Simulation summary

CaIr$_{2}$Ge$_{2}$ [I4/mmm], Ar$_\text{i}$ (q = 0), simulation box of 25 atoms by AM05 => electronic DOS in a window of about ±0.4 eV centered on the Fermi energy 0.297 states/eV per atom
YPtAu$_{2}$ [I$\bar{4}$m2], Pt$_\text{Y}$ (q = 0), simulation box of 36 atoms by r2SCAN+SOC => electronic DOS in a window of about ±0.4 eV centered on the Fermi energy 0.363 states/eV per atom
TiCoGe [P$\bar{6}$m2] by r2SCAN+rVV10 => electronic DOS in a window of about ±0.4 eV centered on the Fermi energy 0.577 states/eV per atom, spin polarisation of the electronic states near the Fermi level 8.01 %, maximum site-projected spin moment 0.849 Bohr magnetons
Sc4AgCu2Zn [R-3m], Pt substituting for Cu, 1 in 8 by HISS => electronic DOS in a window of about ±0.4 eV centered on the Fermi energy 0.523 states/eV per atom
PuCu$_{2}$Si$_{2}$ [I4/mmm] by r2SCAN+SOC => electronic DOS in a window of about ±0.4 eV centered on the Fermi energy 0.682 states/eV per atom, maximum site-projected spin moment 4.834 Bohr magnetons, maximum absolute local orbital moment 1.641 Bohr magnetons
IrNi$_{3}$ [Imm2] by GGA-PBEsol => electronic DOS in a window of about ±0.4 eV centered on the Fermi energy 1.601 states/eV per atom, spin polarisation of the electronic states near the Fermi level -32.82 %, maximum site-projected spin moment 0.655 Bohr magnetons
MnRh$_{5}$Ga$_{6}$ [Immm] by HSE06 => electronic DOS in a window of about ±0.4 eV centered on the Fermi energy 0.191 states/eV per atom
Ti$_{3}$NiAgAl [I4/mmm] by HSE06 => electronic DOS in a window of about ±0.4 eV centered on the Fermi energy 0.713 states/eV per atom
WPtMo$_{2}$S$_{8}$ [P$\bar{6}$m2] by rVV10 => electronic DOS in a window of about ±0.4 eV centered on the Fermi energy 0.255 states/eV per atom, G$_{VRH}$ 27.93 GPa, VRH-averaged elastic modulus E 71.06 GPa, C$_{11}$ 165.8 GPa, C$_{12}$ 54.59 GPa, C$_{13}$ 15.78 GPa
Ta$_{3}$W$_{2}$Mo$_{2}$P$_{7}$ [P3m1] by LDA => electronic DOS in a window of about ±0.4 eV centered on the Fermi energy 0.362 states/eV per atom
NaRuBi2O6 [R3], neutral Bi vacancy (site 1 of 2), 30-atom cell by r²SCAN => electronic DOS in a window of about ±0.4 eV centered on the Fermi energy 0.495 states/eV per atom
Hf$_{3}$Zr$_{2}$Ge$_{3}$ [P6$_{3}$/mcm], In$_\text{Ge}$, 1 out of 12 by rev-vdW-DF2 => electronic DOS in a window of about ±0.4 eV centered on the Fermi energy 0.517 states/eV per atom
VTa2Nb2 [P-1] by HISS (remark: doubtful: this method may have relaxed the cell to another structure than the given one) => electronic DOS in a window of about ±0.4 eV centered on the Fermi energy 0.862 states/eV per atom
rock-salt InSb [Fm-3m] by TPSS => electronic DOS in a window of about ±0.4 eV centered on the Fermi energy 0.603 states/eV per atom
CuAl2O4 [Fd-3m], Ir substituting for Al, 25% Ir by GGA-PBEsol => electronic DOS in a window of about ±0.4 eV centered on the Fermi energy 0.516 states/eV per atom, spin polarisation of the electronic states near the Fermi level -40.03 %, total spin moment m$_{s}$ of the cell 1.925 Bohr magnetons, maximum site-projected spin moment 0.438 Bohr magnetons
RaMn2Bi2 [I4/mmm], neutral Bi vacancy, 25-atom cell by r²SCAN => electronic DOS in a window of about ±0.4 eV centered on the Fermi energy 0.202 states/eV per atom, maximum site-projected spin moment 4.121 Bohr magnetons